According to r²SCAN, the Cu-Au-Zn compound CuAu4Zn5 (P4/mmm, #123) has a bare plasma frequency ωpl of 8.33 eV, an rms electron group velocity at EF of 13.3 ×10⁵ m/s, an interconnect figure of merit ρλ of 9.64 ×10⁻¹⁶ Ω m², a minimum unscreened plasma frequency of 7.84 eV, a largest principal plasma frequency of 8.56 eV and a ρ0λ along the best axis of 9.04 ×10⁻¹⁶ Ω m².
According to r2SCAN+rVV10, the rubidium cerium plutonium sulfide Rb3CePu3S8 (R-3m, #166) has a bare plasma frequency ωpl of 0.24 eV, an rms electron group velocity at EF of 0.22 ×10⁵ m/s, an interconnect figure of merit ρλ of 266 ×10⁻¹⁶ Ω m², a minimum unscreened plasma frequency of 0.05 eV, a largest principal plasma frequency of 0.29 eV and a ρ0λ along the best axis of 184 ×10⁻¹⁶ Ω m².
At the r²SCAN level, Zr5TiRu4 (P4/mmm) shows a bare plasma frequency ωpl of 3.40 eV, an rms electron group velocity at EF of 4.47 ×10⁵ m/s, an interconnect figure of merit ρλ of 20.5 ×10⁻¹⁶ Ω m², a minimum unscreened plasma frequency of 2.56 eV, a largest principal plasma frequency of 3.76 eV and a ρ0λ along the best axis of 16.7 ×10⁻¹⁶ Ω m².
At the r²SCAN level, the aluminum germanide AlGe (Cm, #8) shows a bare plasma frequency ωpl of 6.02 eV, an rms electron group velocity at EF of 12.5 ×10⁵ m/s, an interconnect figure of merit ρλ of 18.4 ×10⁻¹⁶ Ω m², a minimum unscreened plasma frequency of 1.58 eV, a largest principal plasma frequency of 9.50 eV and a ρ0λ along the best axis of 8.37 ×10⁻¹⁶ Ω m².